Calculated properties

We ran r²SCAN on cubic cadmium pyrotantalate (Cd₂Ta₂O₇) (Fd3̄m, no. 227) (calculated at 300 K) and found that its force from third-order IFCs as % of that from second-order IFCs at classical thermal displacements is 15, its percent of heat-carrying phonon scattering due to four-phonon processes is 28 and its percent of lattice heat conduction due to interband phonon tunneling is 42.
When monoclinic CaMg₂Al₂N₄ (Cm, no. 8) (calculated at 600 K) is calculated with r²SCAN, the force from third-order IFCs as % of that from second-order IFCs at classical thermal displacements is 20, the percent of heat-carrying phonon scattering due to four-phonon processes is 13 and the percent of lattice heat conduction due to interband phonon tunneling is 9.